## CaAgAu<sub>2</sub>Ga (space group I-4m2)
DFT-r2SCAN results
electrons per atom (filled shells, Ga 4p): 2.5
band centre from the Fermi level (filled shells, Ga 4p): -3.29 eV

## CrNiAs2 (space group Pnnm)
DFT-r2SCAN results
electrons per atom (filled shells, As 4p): 3.7
band centre from the Fermi level (filled shells, As 4p): -3.78 eV